{"formula": "PbRu4Sc5", "sg": "No. 123", "xc": "r2SCAN", "V/N [Å³ per atom]": 18}
{"formula": "chalcopyrite CdSiAs2", "sg": "I-42d", "xc": "B3LYP", "V/N [Å³ per atom]": 25}